Computed values

| Formula | Space group | System | Method | Remark | Result | measured |
|---|---|---|---|---|---|---|
| amorphous B40N29C26H5 at 2.965 g/cm³ | - | - | r2SCAN+rVV10 | a learned potential made the glass; the glass is under strong stress | dielectric constant (electronic part) 6.94; relative permittivity ε_r (static) 11.5 | - |
| SrGaO(BO3) | Pccn | - | DFT (r2SCAN) | - | largest phonon frequency in the Brillouin zone 1372 1/cm; first moment of the normalized phonon density of states 459 1/cm; Debye temperature Θ_D based on the mean phonon frequency ⟨ω⟩ 880 K; largest gap in the phonon spectrum 238 1/cm; energy of zero-point lattice vibrations 85.3 meV/atom; heat capacity per unit mass at constant volume and 298 K 0.514 J/g·K | - |
| K2Cd2O3 | P2_1/c | - | DFT (r2SCAN) | - | modulus of rigidity 17.9 GPa; Young's modulus of elasticity 48.4 GPa; Poisson's ratio ν 0.35; calculated density 4.58 g/cc; bulk modulus under hydrostatic loading 53.9 GPa; universal anisotropy 0.63 | - |
| Ti3Ni2IrAl3 | P-62m | - | DFT (r2SCAN) | - | reflectance at 450 nm 51 %; reflectance at 550 nm 56 %; reflectance at 633 nm 56 %; reflectance at 650 nm 55 % | - |
| In2S3 (indium sulfide) | Cc | ε_[010] = -4.5%, uniaxial | hybrid DFT (HSE06) | - | computed band gap E_g 2.73 eV | unstrained In2S3 (I41/amd): band gap 2.1 eV |
| Li2PtF6 | P42/mnm | electrons | r2SCAN + spin-orbit coupling | - | Seebeck coefficient α for a doping density of 1e+18/cm³ at 600 K -820 uV/K; Seebeck coefficient α for a doping density of 1e+19/cm³ at 600 K -621 uV/K; Seebeck coefficient α for a doping density of 1e+20/cm³ at 600 K -423 uV/K; Seebeck coefficient α for a doping density of 1e+21/cm³ at 600 K -222 uV/K | - |
| BaPd5Sn3 | Cmcm | - | DFT (r2SCAN) | - | ε_2^inter(0.5 eV) 79; ε_2^inter(0.75 eV) 55; ε_2^inter(1 eV) 40; ε_2^inter(1.25 eV) 30; ε_2^inter(1.5 eV) 20; ε_2^inter(2 eV) 14 | - |
| BaLaPd4GeSi3 | P4/nmm | - | DFT (r2SCAN) | - | V/N 20.1 A^3/atom | - |
| Na2WO2F4 | Pbcn | - | DFT (r2SCAN) | - | low-frequency dielectric constant 5.7 | - |
| Na2MgPt2O6 | C2/m | - | DFT (r2SCAN) | - | computed smallest same-k valence-to-conduction gap with SOC 2.49 eV | - |
| Gd2Ni2O5 | P-1 | - | r2SCAN+U | - | saturation magnetization 0.00 T; energy of the lowest non-ferromagnetic order relative to the ferromagnetic state -48 meV per magnetic atom | - |
| LiH4IO6·H2O | P-1 | holes | r2SCAN + spin-orbit coupling | - | Seebeck coefficient α for a doping density of 1e+18/cm³ at 900 K 796 uV/K; Seebeck coefficient α for a doping density of 1e+19/cm³ at 900 K 597 uV/K; Seebeck coefficient α for a doping density of 1e+20/cm³ at 900 K 399 uV/K; Seebeck coefficient α for a doping density of 1e+21/cm³ at 900 K 203 uV/K | - |
| Cu2CdSiSe2S2 | C2 | N on Se's site, in the growth that favours it most | r2SCAN with HSE06 band edges | further charges may be stable | formation energy for E_F in the middle of the band gap 2.75 eV | - |
| Sr3SmRhO6 | R-3c | - | r2SCAN shifted to the HSE06 gap | - | refractive index extrapolated to infinite wavelength 2.05; electronic dielectric constant 4.19; refractive index at 589 nm 2.10; birefringence Δn at long wavelengths 0.117; 589 nm birefringence 0.130; Abbe number (ν_d) 29 | - |
| Ba2CrNbO6 | P6_3/mmc | at T = 600 K | r2SCAN+U | - | heat-carrier mean free path (median) 34 nm; median speed of heat-carrying phonons 3.2 km s⁻¹; median phonon lifetime (heat-carrying modes) 6.9 ps | - |
| UTe2Br6 | P-1 | - | r2SCAN+rVV10 | - | shortest U–Br bond length 2.64 Å; shortest Te–Te bond length 2.71 Å | - |
| TbMoO4Br | P-1 | - | hybrid DFT (HSE06) | 4f levels left out | computed band gap E_g 2.82 eV | - |
| BiGeTe3 | R-3 | - | optB86b-vdW | - | V/N 33.5 A^3/atom | - |
| Li2Tm3Ge3 | Cmcm | - | DFT (r2SCAN) | - | average Bader volume per Li atom 3.4 Å^3; average Bader volume per Tm atom 18.7 Å^3; average Bader volume per Ge atom 32.5 Å^3 | - |
| CaMgF4 | I4_1/a | - | DFT (PBEsol) | without LO-TO splitting | highest-frequency Γ mode without LO–TO splitting 498 1/cm | - |
| La5Se5S2 | C2/m | - | r2SCAN+rVV10 | - | C46 -4.2 GPa | - |
| CaFe2Si4O12 | C2 | - | r2SCAN+U and HSE06 | - | electronic dielectric constant 3.21; ionic dielectric constant 5.58; refr. index 1.79; refractive index anisotropy (Δn) 0.037; sub-bandgap reflectance 0.080; electronic polarisability 21.8 Å³ per formula unit | - |
| stannite Cu2HgSiTe4 | - | P-on-Si substitution (P_Si) | r2SCAN+rVV10 with HSE06 band edges | - | FWHM at 300 K of the luminescence from hole capture by a centre of charge 0 0.19 eV | - |
| WC-type molybdenum phosphide | - | strained +0.75% in shear between [11-20] and [1-100] | DFT (r2SCAN) | - | average nearest-neighbor distance 2.451 Å; shortest bond length from Mo to its first coordination sphere 2.451 Å; distance from molybdenum to the furthest atom in its first coordination sphere 2.455 Å | - |